Computed values

We ran r²SCAN on Sr2RuSnO6 (space group P4/mmm) and found that its cell volume is 128.8 Å³ and its number of formula units Z is 1.
When GaBN2 (space group P-6m2, hexagonal) is calculated with PET-MAD-S 1.6+D3(BJ) (machine-learned potential), the cell volume V is 51.09 Å³ and the number of atoms in the cell is 4.
We ran r²SCAN on MnAmOTe2 (space group C2/m) and found that its unit-cell volume is 447.8 Å³ and its number of atoms in the cell is 20.
We ran r²SCAN on CoPd2Ni5Si8 (space group Pm, monoclinic) and found that its unit cell volume is 201.3 Å³ and its number of formula units Z is 1.
When HfCdAs2 (space group P-4m2, tetragonal) is calculated with r²SCAN, the conventional cell volume (Z = 1) is 111.8 Å³.
We ran PBEsol on NbMo2C2N (space group Amm2, orthorhombic) and found that its unit cell volume (Z = 2) is 124.2 Å³ and its volume per atom is 10.35 Å³.
We ran PBE on HfS2 (space group P42/nmc) and found that its unit cell volume is 122.6 Å³ and its number of formula units Z is 2.
We ran HSE06 on TiWIrAl3 (space group Amm2, orthorhombic) and found that its volume of the unit cell (Z = 2) is 177.2 Å³ and its volume per atom is 14.76 Å³.
When Y3Fe9Co2B4 (space group P6/mmm, hexagonal) is calculated with r²SCAN, the volume of the unit cell is 228.2 Å³ and the number of formula units Z is 1.
When Mg2RuAl (space group P63/mmc) is calculated with r²SCAN, the cell volume (8 atoms) is 140.2 Å³.
We ran r²SCAN on Ag2CrF8 (space group P-1, triclinic) and found that its unit cell volume (Z = 1) is 139.7 Å³.
When Cr3FeAl4 (space group P4/mmm, tetragonal) is calculated with MS-B86bl (remark: not the ground state), the unit cell volume (8 atoms) is 109.0 Å³ and the volume per atom is 13.62 Å³.
We ran PBEsol on HfTaNbIr (space group F-43m, cubic) and found that its volume of the conventional unit cell is 270.6 Å³, its number of atoms in the cell is 16 and its volume per atom is 16.91 Å³.
We ran r²SCAN on Na2ScCl5 (space group P4/mmm) and found that its unit cell volume (Z = 1) is 235.4 Å³ and its volume per atom is 29.43 Å³.
When Zr2HfCN2 (space group I4/mmm, tetragonal) is calculated with vdW-DF-cx, the unit-cell volume (12 atoms) is 145.2 Å³ and the volume per atom is 12.10 Å³.
We ran r²SCAN on Ba2PCl (space group R-3m) and found that its cell volume (hexagonal axes) is 426.8 Å³, its number of atoms in the cell is 12 and its volume per atom is 35.57 Å³.
When HfSc2Ru4In (space group C2/m) is calculated with r²SCAN, the cell volume V (16 atoms) is 262.6 Å³ and the volume per atom is 16.41 Å³.
We ran PBEsol on Co6Zn3Sn2Pb (space group Immm, orthorhombic) and found that its conventional cell volume (24 atoms) is 315.9 Å³.
When AlB2-type TiB2 is calculated with BLYP, the cell volume V is 26.65 Å³, the number of formula units Z is 1 and the volume per atom is 8.882 Å³.
When NaRbK2OI2 (space group I4mm, tetragonal) is calculated with rSCAN, the cell volume (Z = 2) is 481.4 Å³.
We ran r²SCAN on WAlO4 (space group P21/c, monoclinic) and found that its volume of the unit cell is 121.3 Å³ and its number of atoms in the cell is 12.
We ran r²SCAN+U on AgMnCl3 (space group Pm-3m) and found that its unit-cell volume (5 atoms) is 119.5 Å³.
We ran r²SCAN+rVV10 on BaY2AcSbTe3 (space group P4/mmm, tetragonal) and found that its cell volume (8 atoms) is 278.7 Å³.
We ran LDA on Ge2ZnO3 (space group P21/m) and found that its cell volume V is 158.1 Å³ and its number of atoms in the cell is 12.